{"formula": "Ag5Zn", "sg": "Cm", "xc": "r2SCAN meta-GGA", "unscreened Drude plasma frequency ħω_p [eV]": 7.89, "smallest principal Drude plasma energy ħω_p [eV]": 7.69, "−ε1/ε2 at 633 nm": 3.2, "total solar absorptance of an opaque surface [%]": 12, "visible light transmittance of a 10 nm film [%]": 40, "bandwidth of hyperbolic dispersion [eV]": 0.00}
{"formula": "interface between Nb3Os and 3C-SiC (110)", "xc": "r2SCAN with HSE06 band edges", "remark": "this method failed its lab check", "n-type Schottky barrier height [eV]": 0.32, "p-type Schottky barrier height [eV]": 1.90}